Computed values

compound, space group, theory, result, experiment
orthorhombic Co4H, Ibam, r²SCAN, volume 9.2 Å³ per atom, -
B1 BeO, -, LDA, energy of formation -2.62 eV per atom, BeO (P63mc): formation enthalpy -599 kJ/mol (298 K)